1. CrCoRh2 (space group I4/mmm): DFT-r2SCAN volume of the conventional unit cell 105.3 Å³, number of atoms in the cell 8
2. Al2TaNbO8 (space group Cmmm): DFT-PBEsol volume of the conventional unit cell 247.9 Å³, number of formula units Z 2
3. Ta2Ru5AlB2 (space group P4/mbm): DFT-r2SCAN unit-cell volume (Z = 2) 253.8 Å³
4. Cs2SrSnI6 (space group P4/mmm): r²SCAN+rVV10 volume of the conventional unit cell 492.5 Å³, number of formula units Z 1, volume per atom 49.25 Å³
5. AgIn3Ga2S4Se4 (space group P-4): DFT-HSE06 cell volume 366.0 Å³, number of formula units Z 1
6. YZnGe (space group P6_3/mmc): DFT-r2SCAN cell volume 241.4 Å³, number of formula units Z 4, volume per atom 20.12 Å³
7. RbLiSiF6 (space group P-31c): DFT-r2SCAN conventional cell volume 262.3 Å³, number of formula units Z 2
8. Ge2Si (space group P-3m1): DFT-PBE conventional cell volume 135.3 Å³, number of formula units Z 2
9. LiMn2O4 (space group P-4m2): r²SCAN+U cell volume 283.4 Å³, number of formula units Z 4
10. In2Te3 (space group Imm2): DFT-PBEsol unit-cell volume (Z = 2) 350.4 Å³
11. InGaS2 (space group Ima2): OFR2 volume of the unit cell 372.2 Å³, number of formula units Z 4
12. CuIr2 (space group P-3m1): DFT-HSE06 unit-cell volume 40.33 Å³, number of atoms in the cell 3, volume per atom 13.44 Å³
13. Cs2LiAl3F12 (space group R-3m): DFT-r2SCAN conventional cell volume (hexagonal axes) 736.6 Å³, number of formula units Z 3
14. CS2 (space group P4_2/mnm): r²SCAN+D3(BJ) unit-cell volume 159.9 Å³, number of formula units Z 2, volume per atom 26.65 Å³
15. CaMg2N2O8 (space group P-3): DFT-PBEsol conventional cell volume 153.1 Å³, number of atoms in the cell 13, volume per atom 11.78 Å³
16. wurtzite InN (space group P6_3mc): PET-OMAD-S+D3(BJ) (machine-learned potential) conventional cell volume 60.91 Å³, number of atoms in the cell 4
17. GaCrMoTe4 (space group P3m1): r²SCAN+rVV10 unit cell volume (77 atoms) 2007 Å³, volume per atom 26.07 Å³
18. CuZnTlSb2 (space group Pmmm): PET-MAD-S 1.6 (machine-learned potential) volume of the unit cell 126.1 Å³, number of atoms in the cell 5
19. RbInAsH (space group P6_3mc): DFT-PBEsol cell volume V 205.1 Å³, number of formula units Z 2, volume per atom 25.64 Å³
20. HfV3 (space group P4/nmm): DFT-PBEsol unit-cell volume (Z = 2) 120.1 Å³
21. BaCaBiH (space group P-6m2): LAK unit cell volume (4 atoms) 122.7 Å³, volume per atom 30.67 Å³
22. VPd5S (space group P4/mmm): DFT-r2SCAN unit cell volume (Z = 1) 106.4 Å³
23. C54 TiSi2 (space group Fddd): PET-OMat-S (machine-learned potential) volume of the conventional unit cell 339.4 Å³, number of formula units Z 8, volume per atom 14.14 Å³
24. Cu2RuBr6 (space group R-3): rev-vdW-DF2 unit cell volume (hexagonal axes) 638.9 Å³, number of formula units Z 3, volume per atom 23.66 Å³